Calculated properties

A (101̄0)-oriented surface of Hf2 N1 Zr1 (space group P6₃/mmc, #194) was studied in r²SCAN, where its workfunction equals 3.7 eV.